Simulation summary

K₄Au₈Ga (space group #12); r2SCAN; magnetization M: 0.00 μB/atom
NbMnRu2 (space group P4/mmm); r2SCAN; magnetization M: 0.00 μB/atom
CuZn₂GaS₄ (space group #8); HSE06; magnetization M: 0.00 μB/atom
In₃N (space group #44); LDA; magnetization M: 0.00 μB/atom